Calculations on Sn on Sb's site in La3SbS6 (space group Cmc21) (in the growth that favours it most) with r2SCAN+rVV10 with HSE06 band edges yield a formation energy with Fermi level in mid gap of 0.33 eV.
Calculations on Li₂GeWO₆ (space group R3) with r2SCAN yield an energy above hull of 75 meV/atom, a cohesive energy of 5.37 eV/atom, a density of 5.93 g/cm³ and a formation energy with spin-orbit coupling of -2.160 eV/atom.